Simulation summary

ErSeO3Cl [Pnma], T/K = 600
functional: DFT-r2SCAN
median free path ℓ of the phonons that carry heat: 7.7 nm
κ-weighted median phonon speed: 2.2 km s⁻¹
median lifetime of heat-carrying phonons: 3.0 ps

Mg2SiO4 [Cmc2_1], T/K = 600
functional: DFT-r2SCAN
median free path ℓ of the phonons that carry heat: 5.6 nm
κ-weighted median phonon speed: 5.1 km s⁻¹
median lifetime of heat-carrying phonons: 1.0 ps